Calculated properties

intermetallic Fe3Rh3Ir2 (Pmmm, No. 47) was studied in r2SCAN meta-GGA, where its distance to the convex hull equals 71 meV/atom, its atomization energy per atom equals 5.68 eV/atom, its Fermi-level density of states equals 0.75 per eV per atom, its unrenormalized Sommerfeld coefficient γ_0 equals 14.16 mJ/(mol K²), its ρ equals 13.33 g cm⁻³ and its heat of formation with spin-orbit effects included equals -0.111 eV/atom.
Within r2SCAN+rVV10, potassium plutonium bromide (KPu3Br8) (Pm-3m, No. 221) is found to have a distance to the convex hull of 0.0 meV/atom, an atomization energy per atom of 3.91 eV/atom, a Fermi-level density of states of 1.11 per eV per atom, an unrenormalized Sommerfeld coefficient γ_0 of 31.3 mJ/(mol K²), a ρ of 6.13 g cm⁻³ and a heat of formation with spin-orbit effects included of -1.848 eV/atom.
niobium iron silicide (Nb2FeSi2) (Immm, No. 71) was studied in r2SCAN meta-GGA, where its distance to the convex hull equals 15 meV/atom, its atomization energy per atom equals 5.96 eV/atom, its Fermi-level density of states equals 0.49 per eV per atom, its unrenormalized Sommerfeld coefficient γ_0 equals 5.70 mJ/(mol K²) and its ρ equals 6.90 g cm⁻³.
MnAuTe4 (C2/m) was studied in r2SCAN+rVV10, where its distance to the convex hull equals 31 meV/atom, its atomization energy per atom equals 3.09 eV/atom, its Fermi-level density of states equals 0.38 per eV per atom, its unrenormalized Sommerfeld coefficient γ_0 equals 5.40 mJ/(mol K²), its ρ equals 7.90 g cm⁻³ and its heat of formation with spin-orbit effects included equals -0.208 eV/atom.
Within r2SCAN meta-GGA, intermetallic Mg3AgZn (Pmmn, No. 59) is found to have a distance to the convex hull of 55 meV/atom, an atomization energy per atom of 1.99 eV/atom, a Fermi-level density of states of 0.33 per eV per atom, an unrenormalized Sommerfeld coefficient γ_0 of 3.85 mJ/(mol K²) and a ρ of 4.18 g cm⁻³.
Within r2SCAN meta-GGA, YHfZr2P4 (P2/m) is found to have a distance to the convex hull of 56 meV/atom, an atomization energy per atom of 5.98 eV/atom, a Fermi-level density of states of 0.40 per eV per atom, an unrenormalized Sommerfeld coefficient γ_0 of 7.44 mJ/(mol K²), a ρ of 6.19 g cm⁻³ and a heat of formation with spin-orbit effects included of -1.551 eV/atom.
intermetallic NbCo3 (R-3m, No. 166) was studied in r2SCAN meta-GGA, where its distance to the convex hull equals 42 meV/atom, its atomization energy per atom equals 5.17 eV/atom, its Fermi-level density of states equals 0.69 per eV per atom, its unrenormalized Sommerfeld coefficient γ_0 equals 6.48 mJ/(mol K²) and its ρ equals 9.43 g cm⁻³.
Within r2SCAN meta-GGA, Mg4Zn3Ga4 (P2/m) is found to have a distance to the convex hull of 69 meV/atom, an atomization energy per atom of 2.15 eV/atom, a Fermi-level density of states of 0.27 per eV per atom, an unrenormalized Sommerfeld coefficient γ_0 of 7.2 mJ/(mol K²) and a ρ of 4.86 g cm⁻³.